DFT results

According to r²SCAN-L, Fe4Mn in I4/mmm, No. 139 has a unit cell volume of 112.5 Å³ and a number of atoms in the cell of 10.
At the PBEsol level, Sc2AgNaTe3Se in P4/mmm, No. 123 shows a unit cell volume (Z = 1) of 194.5 Å³ and a volume per atom of 24.32 Å³.
According to PBE, Al5CuCrW in P4/mmm, No. 123 has a unit cell volume (Z = 1) of 114.1 Å³.
According to LDA, HfSnS4 in C2/m has a unit cell volume (12 atoms) of 252.2 Å³ and a volume per atom of 21.02 Å³.
According to r2SCAN, HfTiAs in Pnma has a unit cell volume (12 atoms) of 207.6 Å³.
According to PBEsol, YbZn2P2 in P-3m1 has a unit cell volume of 89.14 Å³ and a number of atoms in the cell of 5.
According to PBEsol, low quartz (SiO2) has a unit cell volume (Z = 3) of 115.3 Å³.
According to r²SCAN+rVV10, HgCu2GeSeS3 in Cm, No. 8 has a unit cell volume of 326.2 Å³ and a number of formula units Z of 2.
According to r²SCAN+U, NiTi11O24 in Cmmm has a unit cell volume (Z = 2) of 742.3 Å³.
According to r2SCAN, Bi4InAlSe8 in P2/m, No. 10 (remark: doubtful: it relaxed to a cell whose proportions differ from the given one's by over 8%) has a unit cell volume (14 atoms) of 386.0 Å³ and a volume per atom of 27.57 Å³.
According to PBEsol, Au5Rb in P6/mmm, No. 191 has a unit cell volume (Z = 1) of 127.7 Å³.
At the PET-OMat-S (machine-learned potential) level, Ag6PdMg in Fmmm, No. 69 shows a unit cell volume (32 atoms) of 557.7 Å³ and a volume per atom of 17.43 Å³.
According to OFR2, C2V3Mo in P-3m1 has a unit cell volume (12 atoms) of 133.6 Å³.
According to r2SCAN, ZnCo2Fe in Fm-3m, No. 225 has a unit cell volume of 182.2 Å³ and a number of atoms in the cell of 16.
According to r2SCAN, RbNaI2O6 in P21/c, No. 14 has a unit cell volume of 363.4 Å³, a number of formula units Z of 2 and a volume per atom of 18.17 Å³.
At the r2SCAN level, SnGaPtBaGe in Aem2, No. 39 shows a unit cell volume of 470.0 Å³ and a number of atoms in the cell of 20.
At the r2SCAN level, Os4NiRe5 in Pmma, No. 51 shows a unit cell volume (20 atoms) of 279.6 Å³ and a volume per atom of 13.98 Å³.
According to HSE06, CdSbO2Cl in P21/m has a unit cell volume of 182.9 Å³, a number of atoms in the cell of 10 and a volume per atom of 18.29 Å³.
According to PBEsol, Sn16Zn15OsSb32 in P-4, No. 81 has a unit cell volume of 1985 Å³, a number of atoms in the cell of 64 and a volume per atom of 31.01 Å³.
According to PBEsol, Ag3NaFr4S4 in C2/m, No. 12 has a unit cell volume of 815.6 Å³ and a number of formula units Z of 2.
At the HSE12s level, AlTi4N2S in P-6m2, No. 187 shows a unit cell volume of 98.65 Å³, a number of formula units Z of 1 and a volume per atom of 12.33 Å³.
According to r2SCAN, IrV6As in Pm-3, No. 200 has a unit cell volume of 106.7 Å³, a number of formula units Z of 1 and a volume per atom of 13.34 Å³.
At the r2SCAN level, UAsN in P4/nmm shows a unit cell volume of 98.88 Å³, a number of atoms in the cell of 6 and a volume per atom of 16.48 Å³.
According to SevenNet-l3i5 (machine-learned potential), Pb2ZrTiO6 in Amm2 has a unit cell volume (20 atoms) of 289.8 Å³.
At the r2SCAN level, PbSnCa6NF in F-43m, No. 216 shows a unit cell volume of 942.2 Å³ and a number of atoms in the cell of 40.
At the MACE-MPA-0 (machine-learned potential) level, SnC2Si9 in P3, No. 143 shows a unit cell volume of 210.6 Å³ and a number of formula units Z of 1.
At the Stillinger-Weber (force field) level, 4H-ZnS shows a unit cell volume (8 atoms) of 157.9 Å³ and a volume per atom of 19.74 Å³.
At the PBEsol level, TaAgO3 in R-3c, No. 167 shows a unit cell volume (hexagonal axes) of 358.6 Å³, a number of atoms in the cell of 30 and a volume per atom of 11.95 Å³.
At the r2SCAN level, BaTe4O9 in C2/c, No. 15 shows a unit cell volume (112 atoms) of 1920 Å³ and a volume per atom of 17.14 Å³.
According to MACE-MPA-0+D3(BJ) (machine-learned potential), AuLiI4 in P21/c, No. 14 has a unit cell volume of 386.8 Å³ and a number of atoms in the cell of 12.
At the PBEsol level, BaLa2O3 in P-3m1 shows a unit cell volume (6 atoms) of 105.8 Å³.
At the r²SCAN+rVV10 level, ZrO(NO3)2 in P21/m shows a unit cell volume of 261.2 Å³ and a number of formula units Z of 2.